Calculated properties

With SOGGA, we obtain for PbSn2ZnTe4 in No. 99 a unit cell volume of 233.5 Å³ and a number of formula units Z of 1.
With vdW-DF-cx, we obtain for LiSmS2 in No. 164 a unit cell volume of 85.20 Å³ and a number of formula units Z of 1.
With MACE-MPA-0 (machine-learned potential), we obtain for Na2LiO3 in No. 8 a cell volume V of 319.0 Å³, a number of atoms in the cell of 24 and a volume per atom of 13.29 Å³.
With PBEsol, we obtain for Cs2O8IBr in No. 119 a unit-cell volume of 506.3 Å³ and a number of formula units Z of 2.
Calculations on LuZnGe in No. 194 with r²SCAN (remark: doubtful: it relaxed to a cell whose proportions differ from the given one's by over 8%) yield a unit cell volume of 114.3 Å³, a number of formula units Z of 2 and a volume per atom of 19.06 Å³.
With PET-OMat-S (machine-learned potential), we obtain for AuLi5Cl6 in No. 146 a conventional cell volume (hexagonal axes) of 787.9 Å³ and a number of atoms in the cell of 36.
With HSE06, we obtain for MgO2 in No. 205 a unit cell volume (12 atoms) of 112.9 Å³ and a volume per atom of 9.410 Å³.
With r²SCAN, we obtain for PdCuGa in No. 156 a unit-cell volume (Z = 1) of 40.89 Å³.